First-principles data

tantalum diselenide in P6₃/mmc / PBE+D3(BJ) / volume of the unit cell (6 atoms): 129.0 Å³ / volume per atom: 21.49 Å³
D03 Fe₃Ga / r²SCAN-L / volume of the unit cell: 190.9 Å³ / number of atoms in the cell: 16
Ca₂IrO₄ in I4/mmm / BEEF-vdW / volume of the unit cell (Z = 2): 186.8 Å³
B2 cobalt aluminide / HSE06 / volume of the unit cell: 22.18 Å³ / number of atoms in the cell: 2 / volume per atom: 11.09 Å³